DFT results

Ti$_2$In$_{0.5}$Al$_{0.5}$N in P6$_3$/mmc, no. 194, random solid solution; DFT (r2SCAN); mean Ti–In NN distance: 2.92 angstrom; mean Ti–Al NN distance: 2.89 angstrom; mean nearest-neighbour In–In distance: 3.07 angstrom; mean In–Al NN distance: 3.02 angstrom; mean nearest-neighbour Al–Al distance: 2.97 angstrom
Cu$_2$MgSiSe$_2$S$_2$ in Pmn2$_1$, no. 31, random solid solution; DFT (r2SCAN); mean Cu–Se NN distance: 2.42 angstrom; mean Cu–S NN distance: 2.30 angstrom; mean Mg–Se NN distance: 2.58 angstrom; mean Mg–S NN distance: 2.48 angstrom; mean Si–Se NN distance: 2.28 angstrom; mean Si–S NN distance: 2.16 angstrom
Co$_x$Zn$_{1-x}$PtF$_6$ (x = 0.5) in R$\bar{3}$, no. 148, random solid solution; r2SCAN+U; mean Co–F NN distance: 2.02 angstrom; mean Zn–F NN distance: 2.02 angstrom
Ca$_2$GaAlO$_5$ in Ima2, no. 46, random solid solution; DFT (r2SCAN); mean Ga–O NN distance: 1.94 angstrom; mean Al–O NN distance: 1.87 angstrom
TiV$_3$O$_7$ in P1, no. 1, random solid solution; r2SCAN+U; mean Ti–O NN distance: 1.98 angstrom; mean V–O NN distance: 2.00 angstrom
GeS0.104Se0.896 in Pnma, random alloy; r2SCAN+rVV10; mean Ge–S NN distance: 2.44 angstrom; mean Ge–Se NN distance: 2.56 angstrom
Zr$_x$Ce$_{1-x}$O$_2$ (x = 0.75) in P2$_1$/c, no. 14, random solid solution; DFT (r2SCAN); mean Zr–O NN distance: 2.18 angstrom; mean Ce–O NN distance: 2.29 angstrom
Ni$_x$Zn$_{1-x}$WO$_4$ (x = 0.875) in P2/c, no. 13, random solid solution; r2SCAN+U; mean Ni–O NN distance: 2.07 angstrom; mean Zn–O NN distance: 2.09 angstrom